compound & space group & case & theory & remark & result \\
\hline
Ca$_2$SeH$_2$ & P$\bar{3}$m1, no. 164 & - & PBEsol & - & lowest Γ-point phonon frequency excluding acoustic modes (imaginary reported as negative) 151.8 1/cm; one-third of the trace of the high-frequency dielectric tensor 4.955; long-wavelength refractive index n$_∞$ averaged over polarisation directions 2.226; Δn (n$_e$ − n$_o$) -0.027 \\
orthorhombic SiS$_2$ & - & +3% axial strain along [100] at fixed cross-section & r2SCAN+D3(BJ) & - & lowest Γ-point phonon frequency excluding acoustic modes (imaginary reported as negative) 70.50 1/cm \\
ordered AlAs$_{0.25}$Sb$_{0.75}$ & Amm2, no. 38 & - & PET-MAD-S 1.6 (machine-learned potential) & - & lowest Γ-point phonon frequency excluding acoustic modes (imaginary reported as negative) 46.86 1/cm; Tr(κ$_L$)/3 at room temperature 31.27 W/mK; average κ$_L$ at room temperature (isotopically pure) 31.91 W/mK \\
Pb3CdS4 & R-3m & - & PBEsol & - & lowest Γ-point phonon frequency excluding acoustic modes (imaginary reported as negative) 41.35 1/cm \\
WOCl4 & I4 & +1% biaxial strain in the (001) plane, other dimensions held & rVV10 & - & lowest Γ-point phonon frequency excluding acoustic modes (imaginary reported as negative) 77.28 1/cm \\
V2Co & Fmmm & - & r2SCAN & - & lowest Γ-point phonon frequency excluding acoustic modes (imaginary reported as negative) 172.9 1/cm \\
In$_2$Ga & C2/m, no. 12 & - & PBEsol & - & lowest Γ-point phonon frequency excluding acoustic modes (imaginary reported as negative) 19.59 1/cm \\
Y$_2$PdAl$_6$ & P$\bar{3}$m1, no. 164 & - & PBEsol & - & lowest Γ-point phonon frequency excluding acoustic modes (imaginary reported as negative) 95.46 1/cm; 300 K lattice-scattering resistivity in the basal plane 29.38 uOhm cm; ρ$_{ph}$(300 K) along c 34.09 uOhm cm; electron-phonon mass enhancement parameter λ 0.383; electron MFP at room temperature 6.300 nm \\
B2 TiRu & - & -4.5% axial strain along [111] at fixed cross-section & SevenNet-l3i5 (machine-learned potential) & - & lowest Γ-point phonon frequency excluding acoustic modes (imaginary reported as negative) 168.7 1/cm \\
HfZr$_4$TaN$_6$ & P3m1, no. 156 & - & PBEsol & - & lowest Γ-point phonon frequency excluding acoustic modes (imaginary reported as negative) 67.78 1/cm; 300 K lattice-scattering resistivity in the basal plane 56.36 uOhm cm; ρ$_{ph}$(300 K) along c 14.73 uOhm cm; electron-phonon mass enhancement parameter λ 0.456; electron MFP at room temperature 6.275 nm \\
TiNb$_2$ & Cmmm, no. 65 & - & HSE06 & - & lowest Γ-point phonon frequency excluding acoustic modes (imaginary reported as negative) 92.50 1/cm \\
Pb$_2$AlTaO$_6$ & Fm$\bar{3}$m, no. 225 & - & AM05 & - & lowest Γ-point phonon frequency excluding acoustic modes (imaginary reported as negative) -42.62 1/cm \\
GeSn$_2$S$_6$ & R$\bar{3}$, no. 148 & - & rVV10 & - & lowest Γ-point phonon frequency excluding acoustic modes (imaginary reported as negative) 65.85 1/cm \\
LiVN$_2$ & I$\bar{4}$2d, no. 122 & - & HSE06 & - & lowest Γ-point phonon frequency excluding acoustic modes (imaginary reported as negative) 282.1 1/cm \\
LiAlS$_2$ & R$\bar{3}$m, no. 166 & - & r2SCAN & - & lowest Γ-point phonon frequency excluding acoustic modes (imaginary reported as negative) -155.0 1/cm; one-third of the trace of the high-frequency dielectric tensor 4.540; long-wavelength refractive index n$_∞$ averaged over polarisation directions 2.131; Δn (n$_e$ − n$_o$) -0.275 \\
CuGeAsTe & R3m, no. 160 & at the lattice parameters of CuSiAsTe & PET-OMAD-S (machine-learned potential) & - & lowest Γ-point phonon frequency excluding acoustic modes (imaginary reported as negative) 35.95 1/cm \\
HfCu$_2$ & P6/mmm, no. 191 & +1.5% (0001) biaxial strain & HSEsol & - & lowest Γ-point phonon frequency excluding acoustic modes (imaginary reported as negative) 113.1 1/cm \\
In6P3BiSb2 & P3m1 & - & PBEsol & - & lowest Γ-point phonon frequency excluding acoustic modes (imaginary reported as negative) 19.25 1/cm \\
TiSnTe4 & I-4 & - & PBEsol & - & lowest Γ-point phonon frequency excluding acoustic modes (imaginary reported as negative) 30.47 1/cm \\
MgCu$_2$SiTe$_3$Se & Cm, no. 8 & - & r2SCAN & - & lowest Γ-point phonon frequency excluding acoustic modes (imaginary reported as negative) 52.82 1/cm \\
Al5P4Sb & I-4 & - & PET-OMAD-S (machine-learned potential) & - & lowest Γ-point phonon frequency excluding acoustic modes (imaginary reported as negative) 110.0 1/cm; Tr(κ$_L$)/3 at room temperature 24.01 W/mK; phonon thermal conductivity perpendicular to the c-axis at room temperature 24.58 W/mK; c-axis lattice thermal conductivity at room temperature 22.88 W/mK; average κ$_L$ at room temperature (isotopically pure) 24.23 W/mK \\
TaN & P$\bar{6}$2m, no. 189 & at 4 GPa & PBEsol & - & lowest Γ-point phonon frequency excluding acoustic modes (imaginary reported as negative) 149.6 1/cm \\
Ca$_4$YScTe$_6$ & C2/m, no. 12 & - & MACE-MPA-0 (machine-learned potential) & - & lowest Γ-point phonon frequency excluding acoustic modes (imaginary reported as negative) 58.72 1/cm \\
Fr$_2$MoCuI$_6$ & Fm$\bar{3}$m, no. 225 & at 0.5 GPa & PBE0 & not the ground state & lowest Γ-point phonon frequency excluding acoustic modes (imaginary reported as negative) -26.73 1/cm \\